Calculated properties

triclinic InSe$_{3}$ in P1, #1, As on the Se site, Wyckoff position 1a (0.98, 0.73, 0.35)
functional: DD-RSH-CAM
remark: further charges may be stable
(0/−) thermodynamic transition level above the valence band edge: 0.51 eV
(0/−) thermodynamic transition level below the conduction band edge: 1.08 eV

monoclinic Ni$_{2}$FeTe$_{6}$ in C2/m, #12
functional: r2SCAN+rVV10
DOS at the Fermi level (SOC included): 0.42 per eV per atom

rhombohedral NaCeSe$_{2}$ in R-3m, #166
functional: r2SCAN+rVV10
shear modulus μ: 24.2 GPa
Young modulus: 60.2 GPa
Poisson's ratio: 0.24
density: 4.86 g/cc
bulk modulus B: 37.6 GPa
universal anisotropy factor A$_{U}$: 0.40

orthorhombic SnTe in Cmc2$_{1}$, #36
functional: DFT-LDA
calculated band gap: 0.25 eV
experiment: SnTe (NaCl type, Fm-3m): band gap 0.18 eV (at L)

orthorhombic Ca$_{2}$Ir$_{2}$Pt in Immm, #71
functional: r2SCAN meta-GGA
V$_{zz}$(Ca): -2.84 ×10²¹ V/m²
asymmetry parameter of the electric field gradient at Ca: 0.12
magnitude of the Ca quadrupole coupling constant: 2.80 MHz
Ca NQR frequency ν$_{NQR}$ (highest line): 0.600 MHz

monoclinic Mg$_{8}$Ir$_{2}$In in Cm, #8
functional: r2SCAN meta-GGA
imaginary part of the dielectric constant due to interband transitions at 3 eV: 11
imaginary part of the dielectric constant due to interband transitions at 5 eV: 4.8

monoclinic Mg$_{2}$Hf$_{3}$TiO$_{10}$ in Cm, #8
functional: HSE06+BSE
ground-state direct-exciton binding energy: 1.246 eV
excitation energy of the lowest-lying bright excitonic state: 4.093 eV
real part of the complex refractive index at 589 nm with excitonic effects: 2.033

monoclinic Mg$_{3}$NiV$_{4}$P$_{16}$O$_{48}$ in P2, #3
functional: r2SCAN+U
calculated band gap: 1.48 eV

Cu2CdSiTeSe3 in Cm
functional: r2SCAN+rVV10
energy cost of the most favourable interchange of two atoms of different species: 0.34 eV

orthorhombic LiAgSnCl$_{4}$ in Imma, #74
functional: r2SCAN+rVV10
electron effective mass m*: 0.93 m_0

trigonal RbLiHfF$_{6}$ in P-31c, #163
functional: r2SCAN meta-GGA
volume per atom: 17.0 Å³/atom

triclinic Fr$_{3}$CoF$_{6}$ in P-1, #2
functional: r2SCAN+U
E$_{hull}$: 0.0 meV atom⁻¹
density: 6.35 g/cc
formation energy E$_{f}$ calculated with spin–orbit coupling (SOC): -2.672 eV/atom